Compound	Symmetry	System	Method	Remark	Result
HgMgP4Sn2	I-4	mobile electrons	r2SCAN + SOC	-	highest power factor over relaxation time (with a coefficient of at least 100 microvolt per K, 300 K) 1.2 ×10¹⁰ W/(m K² s); highest power factor over relaxation time (with a coefficient of at least 100 microvolt per K, 600 K) 3.6 ×10¹⁰ W/(m K² s)
high-temperature B3Ba3O9Y	-	mobile electrons	HSE06 + SOC	-	highest power factor over relaxation time (300 K) 11 ×10¹⁰ W/(m K² s); highest power factor over relaxation time (600 K) 22 ×10¹⁰ W/(m K² s); highest power factor over relaxation time (900 K) 26 ×10¹⁰ W/(m K² s)
Ga2S2Se2Sr	Cccm	mobile holes (h⁺)	HSE06 + SOC	-	highest power factor over relaxation time (300 K) 9.6 ×10¹⁰ W/(m K² s); highest power factor over relaxation time (600 K) 21 ×10¹⁰ W/(m K² s); highest power factor over relaxation time (900 K) 32 ×10¹⁰ W/(m K² s)
AlAsBiO6	P-31c	mobile holes (h⁺)	r2SCAN + SOC	The undoped crystal's own electrons and holes change the coefficient by 10 μV/K or more up to 10²¹ per cm³ at 300 K, up to 10²¹ at 600 K and up to 10²¹ at 900 K, and the second set's often at heavier doping and lower temperature too. Those values hang on the overlap, and on giving electrons and holes the same relaxation time. r2SCAN can close a real gap. HSE06 gives these bands no gap	highest power factor over relaxation time (300 K) 9.1 ×10¹⁰ W/(m K² s); highest power factor over relaxation time (600 K) 5.7 ×10¹⁰ W/(m K² s); highest power factor over relaxation time (900 K) 3.8 ×10¹⁰ W/(m K² s)
Ba2Ge5O18Si3	P-6	mobile holes (h⁺)	HSE06 + SOC	-	highest power factor over relaxation time (300 K) 10 ×10¹⁰ W/(m K² s); highest power factor over relaxation time (600 K) 14 ×10¹⁰ W/(m K² s); highest power factor over relaxation time (900 K) 15 ×10¹⁰ W/(m K² s)
Ag2HgS2SnTe2	Fmm2	mobile holes (h⁺)	HSE06 + SOC	-	highest power factor over relaxation time (300 K) 21 ×10¹⁰ W/(m K² s); highest power factor over relaxation time (600 K) 43 ×10¹⁰ W/(m K² s); highest power factor over relaxation time (900 K) 58 ×10¹⁰ W/(m K² s)
Cd2OS	Cm	mobile electrons	HSE06 + SOC	-	highest power factor over relaxation time (300 K) 1.6 ×10¹⁰ W/(m K² s); highest power factor over relaxation time (600 K) 4.3 ×10¹⁰ W/(m K² s); highest power factor over relaxation time (900 K) 7.8 ×10¹⁰ W/(m K² s)
Ag3BO3	R-3c	mobile electrons	r2SCAN + SOC	-	highest power factor over relaxation time (300 K) 3.2 ×10¹⁰ W/(m K² s); highest power factor over relaxation time (600 K) 8.8 ×10¹⁰ W/(m K² s); highest power factor over relaxation time (900 K) 16 ×10¹⁰ W/(m K² s)